Crystal & Space group & Method & Result \\
\hline
Pt$_3$IrGeSi$_3$ & Pm & MACE-MPA-0 (machine-learned potential) & unit cell volume 123.1 Å³; number of formula units Z 1 \\
CsCl-type AlPd & - & DFT-PBEsol & unit cell volume 28.17 Å³; number of formula units Z 1; volume per atom 14.08 Å³ \\
YPtAs & F$\bar{4}$3m & PET-OMAD-S (machine-learned potential) & unit cell volume (Z = 4) 255.1 Å³ \\
LiBa$_2$GaS$_4$ & P2$_1$/m & r2SCAN+rVV10 & unit cell volume 395.4 Å³; number of formula units Z 2 \\